Calculations on Ag2VSiO5 (P4/nmm) with PBE+U yield a cell volume of 234.9 Å³ and a number of formula units Z of 2.
With r2SCAN+U, we obtain for MgCr2O4 (Fd-3m) a cell volume (Z = 8) of 581.3 Å³.
With r2SCAN meta-GGA, we obtain for HfFeRhIn (P-42m) a cell volume of 251.4 Å³ and a number of formula units Z of 4.
Calculations on face-centered cubic Ag with r2SCAN+rVV10 yield a cell volume of 67.65 Å³ and a number of atoms in the cell of 4.
With MACE-MPA-0 (machine-learned potential), we obtain for T1-phase NaNbO3 (Cmcm) a cell volume of 494.6 Å³ and a number of atoms in the cell of 40.
With DFT (PBEsol), we obtain for Y4BS3 (I4/mmm) a cell volume (Z = 2) of 320.0 Å³ and a volume per atom of 20.00 Å³.
With DFT (PBE), we obtain for CrMnTe2 (R3m) a cell volume (hexagonal axes, 12 atoms) of 376.5 Å³.
With PBEsol+D3(BJ), we obtain for InGaAlAs3 (P3m1) a cell volume (6 atoms) of 143.5 Å³.
Calculations on Zr2Ti2Co2In5 (P2/m) with r2SCAN meta-GGA yield a cell volume of 210.3 Å³, a number of formula units Z of 1 and a volume per atom of 19.12 Å³.
With WC, we obtain for ScPt2Zn3 (P6/mmm) a cell volume of 95.00 Å³ and a number of atoms in the cell of 6.
With r2SCAN meta-GGA, we obtain for HfW2VO8 (C222) (remark: doubtful: a missing or small moment may come from starting with too little spin, or none) a cell volume of 272.5 Å³ and a number of atoms in the cell of 24.
Calculations on In4Al2N3As3 (Cm) with DFT-LDA yield a cell volume of 452.0 Å³ and a number of atoms in the cell of 24.